Ir4Be3B in Cmmm by DFT-PBE => M_tot per f.u. 0.00 Bohr magnetons
MnPtS4 in C2/m by rev-vdW-DF2 (remark: other calculations of this phase find no net moment) => magnetic moment 2.82 μB per formula unit